## C13H7Cl2F4Hg2NO2 (P21)
r²SCAN+rVV10 results
E_form: -0.3 eV per atom

## SrScH5 (C2/c)
DFT-r2SCAN results
electron effective mass at 9° from [10−1]: 1.2 m_e
electron effective mass at 6° from [101]: 2.5 m_e
electron m* (∥ b): 3.1 m_e